| formula | space group | method | result |
|---|---|---|---|
| K2PuCl6 | C2/m | DFT-r2SCAN | volume of the unit cell (18 atoms) 546.0 Å³ |
| Ba5Ti4O11(O2)2 | No. 12 | r²SCAN+rVV10 | volume of the conventional unit cell (Z = 2) 641.8 Å³ |